With r²SCAN+U, we obtain for IrO9V3 (C2/c) a shear modulus of 27.5 GPa, a tensile modulus of 69.0 GPa, a lateral contraction ratio ν of 0.26, a density of 4.07 g/cm^3, a hydrostatic bulk modulus of 44.9 GPa and a universal elastic anisotropy (AU) of 0.72.

Calculations on Co4GeMn3 (I4/mmm) with DFT (r2SCAN) yield a shear modulus of 116 GPa, a tensile modulus of 293 GPa, a lateral contraction ratio ν of 0.26, a density of 8.55 g/cm^3, a hydrostatic bulk modulus of 206 GPa and a universal elastic anisotropy (AU) of 0.61.